{"formula": "CuAlTe₀.₇₅Se₁.₂₅", "sg": "I4̄2d, #122", "case": "disordered solid solution", "xc": "r2SCAN+rVV10", "mixing enthalpy ΔH_mix [meV/atom]": 20.9, "ΔH_mix/[x(1 − x)] [eV per shared site]": 0.178, "ρ [g cm⁻³]": 5.06, "excess volume relative to Vegard's law [%]": 0.1}